First-principles data

We ran r²SCAN+rVV10 with HSE06 band edges on I4/mmm BaO2(001) on Fm-3m CeO2(110) and found that its valence offset (film less substrate) is 0.803 eV and its conduction offset (film less substrate) is 1.18 eV.